First-principles data

We ran PBEsol, with HSE06's band energies on TlSmS2 (R-3m) (carriers: both) and found that its electron mobility from full matrix elements, along the best axis is 14 cm²/(V s), its electron mobility in the basal plane, where the crystal is tetragonal, trigonal or hexagonal is 14 cm²/(V s), its electron mobility along c, where the crystal is tetragonal, trigonal or hexagonal is 7 cm²/(V s), its weighted electron mobility, the mobility times the density-of-states mass to the power 3/2 is 63 cm²/(V s), its momentum relaxation time of electrons is 9 fs and its size of the Seebeck coefficient with 10¹⁸ electrons per cm³, by that model is 630 μV/K.